{"formula": "TlLa2CuS4", "sg": "Cmcm", "xc": "r²SCAN+rVV10", "principal EFG component Vzz at the Tl site [×10²¹ V/m²]": 5.17, "EFG asymmetry parameter η at the Tl site": 0.16, "principal EFG component Vzz at the La site [×10²¹ V/m²]": 1.50, "EFG asymmetry parameter η at the La site": 0.06, "La quadrupolar coupling magnitude [MHz]": 7.45, "highest pure quadrupole resonance frequency of lanthanum [MHz]": 1.60}